DFT results

Calculations on GeC₃O₈ (C2, #5) with PBEsol yield a cell volume V (24 atoms) of 213.1 Å³. With PBEsol, we obtain for AlNi (R3̄m, #166) a unit-cell volume (hexagonal axes, 6 atoms) of 73.19 Å³. Calculations on BaRh2GeP (Fmm2) with PBEsol yield a volume of the unit cell of 402.5 Å³, a number of atoms in the cell of 20 and a volume per atom of 20.13 Å³. Calculations on VCuO₂ (C2/m, #12) with r2SCAN+U yield a conventional cell volume of 89.84 Å³ and a number of formula units Z of 2. With r2SCAN, we obtain for Ga₂Au₂Se₃Te (C2, #5) a unit cell volume (16 atoms) of 412.0 Å³. With r2SCAN, we obtain for Ir₃LaSi₂ (Imma, #74) a conventional cell volume (Z = 4) of 399.1 Å³. Calculations on Ti₂YLaO₆ (I4̄2m, #121) with MACE-MPA-0 (machine-learned potential) yield a cell volume V of 241.3 Å³ and a number of atoms in the cell of 20. With Stillinger-Weber (force field), we obtain for Hg3S2Te (Cm) a unit cell volume (Z = 2) of 331.7 Å³. With r2SCAN+rVV10, we obtain for monoclinic SiAs (C2/m, #12) a volume of the unit cell (24 atoms) of 548.9 Å³. With r2SCAN, we obtain for Os₂NdP₂ (I4/mmm, #139) a conventional cell volume of 172.0 Å³ and a number of atoms in the cell of 10. Calculations on Ga₃P₂Sb (I4̄m2, #119) with r2SCAN+rVV10 yield a volume of the unit cell of 271.9 Å³ and a number of formula units Z of 2. With r2SCAN+rVV10, we obtain for RbSbCl2F2 (P2/c) a unit-cell volume (12 atoms) of 289.1 Å³.